Simulation summary

r2SCAN run on L12 FePt3 finished: strongest Raman line efficiency = 0 ×10⁻⁹ per cm per sr, total Raman efficiency = 0 ×10⁻⁹ per cm per sr